Computed values

Compound; Space group; Method; Result
CaYIr2Ge4; Immm; r²SCAN; volume of the conventional unit cell (Z = 4) 606.4 Å³
scandium niobium oxide (ScNbO₄); Cmmm; MACE-MPA-0 (machine-learned potential); volume of the conventional unit cell (12 atoms) 147.7 Å³
BaAuAgSnGe; C2; PET-OMAD-S (machine-learned potential); "volume of the conventional unit cell 239.3 Å³; number of formula units Z 2"
yttrium titanium niobium germanide (YTiNb₂Ge₂); P4mm; optB86b-vdW; volume of the conventional unit cell (6 atoms) 113.6 Å³
cesium lanthanum sulfide (CsLaS₂); R-3m; PET-OMAD-S (machine-learned potential); volume of the conventional unit cell (hexagonal axes, Z = 3) 377.2 Å³
CeFeGe3; I4mm; PBE; volume of the conventional unit cell (Z = 2) 183.6 Å³
SnCSi₂O₈; Pmmm; MACE-MPA-0 (machine-learned potential); "volume of the conventional unit cell (12 atoms) 110.6 Å³; volume per atom 9.220 Å³"
strontium lead vanadium oxide (SrPbV₂O₆); Amm2; PBE+U; "volume of the conventional unit cell (20 atoms) 279.8 Å³; volume per atom 13.99 Å³"